Simulation summary

Hf3GeO8 (space group I-42m) was studied in r²SCAN, where its conventional cell volume (Z = 2) equals 259.4 Å³ and its volume per atom equals 10.81 Å³.
Within HSE, CaGd4O7 (space group P-1) is found to have a unit-cell volume (48 atoms) of 718.6 Å³ and a volume per atom of 14.97 Å³.
Within GGA-PBEsol, Mg5Ni6Al (space group Immm) is found to have a cell volume (24 atoms) of 318.9 Å³.
Within GGA-PBE, Ca3In2 (space group P4/mbm) is found to have a unit cell volume of 320.7 Å³, a number of atoms in the cell of 10 and a volume per atom of 32.07 Å³.
Sn2Pd4Ca3P2 (space group P-3m1) was studied in r²SCAN, where its cell volume V equals 224.0 Å³ and its number of atoms in the cell equals 11.
Within r²SCAN, Al3AuLa (space group I4mm) is found to have a volume of the conventional unit cell of 208.4 Å³ and a number of atoms in the cell of 10.
NaBa2O6Cl (space group Fm-3m) was studied in GGA-PBEsol, where its volume of the unit cell (40 atoms) equals 518.9 Å³.
vacancy-ordered double perovskite Cs2TeCl6 was studied in PBE+D3(BJ), where its volume of the unit cell equals 1164 Å³, its number of atoms in the cell equals 36 and its volume per atom equals 32.34 Å³.
Mg4Se2I3Br (space group Cm) was studied in HSE06+D3(BJ), where its unit-cell volume equals 517.9 Å³, its number of formula units Z equals 2 and its volume per atom equals 25.89 Å³.
BaGeO2 (space group Cmcm) was studied in r²SCAN, where its volume of the unit cell equals 320.5 Å³ and its number of atoms in the cell equals 16.
RbOs2O6 (space group Fd-3m) was studied in vdW-DF-cx, where its unit cell volume (72 atoms) equals 1041 Å³.
Within r2SCAN+U, MgCu3Ge4O12 (space group Pmma) is found to have a unit-cell volume (40 atoms) of 477.2 Å³.
Within r2SCAN+rVV10, La2Te5 (space group Cmcm) is found to have a unit cell volume of 901.6 Å³ and a number of atoms in the cell of 28.
SnInNb (space group Cmce) was studied in r²SCAN, where its unit-cell volume (48 atoms) equals 1106 Å³.
Within GGA-PBEsol, Sr2As2O2Se3 (space group C2/m) is found to have a unit cell volume (18 atoms) of 387.3 Å³.
CaLi4Sb2 (space group R-3m) was studied in PET-OMat-S+D3(BJ) (machine-learned potential), where its unit-cell volume (hexagonal axes) equals 428.2 Å³ and its number of formula units Z equals 3.
Within PET-OMat-S (machine-learned potential), BiMn (space group P63/mmc) is found to have a volume of the unit cell of 92.63 Å³ and a number of atoms in the cell of 4.
Within r2SCAN+rVV10, SiICl2 (space group C2/m) is found to have a cell volume V (16 atoms) of 548.5 Å³.
Within GGA-PBEsol, Mo3CrNb2 (space group R-3m) is found to have a unit cell volume (hexagonal axes, Z = 3) of 286.9 Å³.
IrMnKAs2 (space group I-4m2) was studied in r²SCAN, where its unit-cell volume equals 214.2 Å³, its number of formula units Z equals 2 and its volume per atom equals 21.42 Å³.
Within GFN1-xTB (tight binding), Ga5As4Sb (space group I-4m2) is found to have a unit cell volume (20 atoms) of 500.9 Å³.
MoTiSi2 (space group P21/m) was studied in SevenNet-0 (machine-learned potential), where its cell volume V (8 atoms) equals 115.0 Å³.
Within r2SCAN+rVV10, ZrNaON (space group Pmmn) is found to have a volume of the unit cell (Z = 2) of 98.32 Å³.
Sc6Y2O3 (space group I4/mmm) was studied in r²SCAN, where its unit cell volume (22 atoms) equals 402.4 Å³.